Calculations on monoclinic YbInBr4 (P2/m, no. 10) with r2SCAN+rVV10 yield a nearest neighbours (Yb–Br) of 2.80 Å and a nearest neighbours (In–Br) of 3.04 Å.
Calculations on tetragonal CaAg2As2 (I4/mmm, no. 139) with r2SCAN yield a nearest neighbours (As–As) of 2.54 Å, a nearest neighbours (Ag–As) of 2.71 Å and a nearest neighbours (Ca–As) of 3.24 Å.
Calculations on C2H12CuN8O8 (C2/c) with r2SCAN+rVV10 yield a nearest neighbours (N–H) of 1.02 Å, a nearest neighbours (O–N) of 1.24 Å, a nearest neighbours (C–N) of 1.38 Å and a nearest neighbours (Cu–N) of 2.00 Å.
Calculations on rhombohedral SrCrCmZrO6 (R3m, no. 160) with r2SCAN+U yield a nearest neighbours (Cr–O) of 1.95 Å, a nearest neighbours (Zr–O) of 2.01 Å, a nearest neighbours (Cm–O) of 2.37 Å and a nearest neighbours (Sr–O) of 2.74 Å.
Calculations on monoclinic C18H9Cl2F3N4O (P21, no. 4) with r2SCAN+rVV10 yield a nearest neighbours (H–O) of 1.00 Å, a nearest neighbours (C–H) of 1.08 Å, a nearest neighbours (C–N) of 1.16 Å, a nearest neighbours (C–F) of 1.34 Å, a nearest neighbours (C–O) of 1.34 Å and a nearest neighbours (N–N) of 1.34 Å.
With r2SCAN+rVV10, we obtain for triclinic C14H10O4Sn (P-1, no. 2) a nearest neighbours (H–C) of 1.08 Å, a nearest neighbours (C–O) of 1.28 Å and a nearest neighbours (Sn–O) of 2.16 Å.
With r2SCAN+rVV10, we obtain for orthorhombic NbO(N2H6)F5·H2O (Pnma, no. 62) a nearest neighbours (H–O) of 0.98 Å, a nearest neighbours (N–H) of 1.04 Å, a nearest neighbours (H–F) of 1.71 Å, a nearest neighbours (Nb–O) of 1.76 Å and a nearest neighbours (Nb–F) of 1.92 Å.
Calculations on rhombohedral Sc2(CN2)3 (R-3c, no. 167) with r2SCAN yield a nearest neighbours (C–N) of 1.22 Å and a nearest neighbours (Sc–N) of 2.18 Å.
With r2SCAN, we obtain for monoclinic Mg2ZnGa (P21/m, no. 11) a nearest neighbours (Zn–Ga) of 2.57 Å, a nearest neighbours (Mg–Ga) of 2.77 Å and a nearest neighbours (Mg–Zn) of 2.77 Å.
With r2SCAN+rVV10, we obtain for rhombohedral Mg3In2Se6 (R3, no. 146) a nearest neighbours (Mg–Se) of 2.48 Å and a nearest neighbours (In–Se) of 2.60 Å.
With r2SCAN, we obtain for orthorhombic TiO2 (Pnma, no. 62) a nearest neighbours (Ti–O) of 1.90 Å.
Calculations on Na3Ba2EuBiSb2 (Amm2) with r2SCAN+rVV10 yield a nearest neighbours (Na–Bi) of 3.19 Å, a nearest neighbours (Na–Sb) of 3.19 Å, a nearest neighbours (Eu–Bi) of 3.42 Å and a nearest neighbours (Ba–Sb) of 3.58 Å.
Calculations on rhombohedral K3La3HfSe8 (R-3m, no. 166) with r2SCAN+rVV10 yield a nearest neighbours (Hf–Se) of 2.72 Å, a nearest neighbours (La–Se) of 2.98 Å and a nearest neighbours (K–Se) of 3.28 Å.
Calculations on orthorhombic Ba2Pd4In5 (Fmmm, no. 69) with r2SCAN yield a nearest neighbours (Pd–In) of 2.66 Å and a nearest neighbours (Ba–Pd) of 3.58 Å.
With r2SCAN, we obtain for monoclinic SrCaGa (C2/m, no. 12) a nearest neighbours (Ca–Ga) of 3.11 Å and a nearest neighbours (Sr–Ga) of 3.40 Å.
With r2SCAN, we obtain for CeMgGeH (P4/nmm) a nearest neighbours (Ce–H) of 2.40 Å and a nearest neighbours (Mg–Ge) of 2.75 Å.